Calculated properties

At the r2SCAN+rVV10 level, Cd4HgTeSe4 (space group I-4, No. 82) shows a cell volume of 593.2 Å³ and a number of formula units Z of 2.
At the DFT (LDA) level, IrTi3 (space group Fm-3m, No. 225) shows a cell volume V of 233.0 Å³, a number of formula units Z of 4 and a volume per atom of 14.56 Å³.
According to rMS-RPBEl, Zn3MgSe2STe (space group Pm, No. 6) has a volume of the unit cell of 198.5 Å³ and a number of formula units Z of 1.
According to MACE-MPA-0 (machine-learned potential), Ca2GeS4 (space group Fddd, No. 70) has a volume of the unit cell (56 atoms) of 1423 Å³.
According to DFT (r2SCAN), Pb2Ti4O9F2 (space group C2/m) has a cell volume of 423.3 Å³ and a number of formula units Z of 2.
According to rigid-ion Morse (force field), SnGeO4 (space group Pmn2_1, No. 31) has a unit cell volume of 127.7 Å³ and a number of formula units Z of 2.
According to hybrid DFT (HSE06), MgSnF6 (magnesium hexafluorostannate) (space group Fm-3m, No. 225) has a unit cell volume (32 atoms) of 492.6 Å³.
At the r2SCAN+rVV10 level, C7H14O6P2 (space group C2/c, No. 15) shows a conventional cell volume of 1049 Å³ and a number of formula units Z of 4.
At the DFT (LDA) level, Bi3Al3KCs2H3 (space group R3, No. 146) shows a conventional cell volume (hexagonal axes) of 968.0 Å³ and a number of formula units Z of 3.
At the DFT (r2SCAN) level, CuPt8 (space group I4/mmm, No. 139) shows a conventional cell volume (Z = 2) of 268.4 Å³ and a volume per atom of 14.91 Å³.
According to DFT-PBE, NbTaLi2O6 (space group Amm2, No. 38) has a unit cell volume (20 atoms) of 287.4 Å³ and a volume per atom of 14.37 Å³.
At the DFT (LDA) level, In5PAs4 (space group I-4m2, No. 119) shows a conventional cell volume (20 atoms) of 541.5 Å³.